When Pd7In (space group I4/mmm) (+3% uniaxial strain along [100], other dimensions held) is calculated with HSE06, the density of states N(E) averaged over approximately E<sub>F</sub> ± 0.2 eV is 0.781 states/eV per atom, the ΔE vs. the undeformed cell is 7.227 meV/atom and the uniaxial stress σ (positive in tension) is 4.682 GPa.